Simulation summary

Formula, Space group, Functional, Isochoric heat capacity (50 K) [J/(mol K)], Isochoric heat capacity (100 K) [J/(mol K)], Isochoric heat capacity (200 K) [J/(mol K)], Isochoric heat capacity (298 K) [J/(mol K)], Isochoric heat capacity (600 K) [J/(mol K)], Isochoric heat capacity (1000 K) [J/(mol K)]
Pd2NbAl, P4/mmm, r2SCAN, 25.6, 60.4, 85.6, 92.8, 98.0, 99.2
Heusler Au2ZrIn, Fm-3m, r2SCAN, 57.2, 83.6, 95.2, 97.6, 99.2, 99.6
MgHgSeS, R3m, r²SCAN+rVV10, 34.8, 62.0, 85.6, 92.8, 98.0, 99.2
strontium calcium fluoride Sr2CaF6, Immm, r2SCAN, 31.5, 103.5, 177.3, 200.7, 218.7, 222.3
FeV3O8, Cm, r²SCAN+U, 20, 77, 170, 220, 274, 289
barium hafnium titanium nitride Ba2HfTiN4, P4mm, r2SCAN, 41.6, 84.0, 135.2, 161.6, 187.2, 195.2
SnN2, Pa-3, r2SCAN, 5.1, 16.8, 36.9, 50.4, 66.6, 71.7
PtTe2S6, C2/m, r²SCAN+rVV10, 53.1, 118.8, 183.6, 204.3, 218.7, 222.3
PbNi(SeO3)2, Cmc21, r²SCAN+U, 50, 103, 164, 196, 232, 243
K3Mo2O7Br, P63/mmc, r2SCAN, 109, 177, 235, 263, 302, 315
4H-barium manganite (BaMnO3), -, r²SCAN+U, 15.5, 40.0, 78.5, 98.0, 117.0, 121.5
titanium tantalum nitride Ti7TaN8, Fm-3m, r2SCAN, 26, 104, 227, 298, 368, 387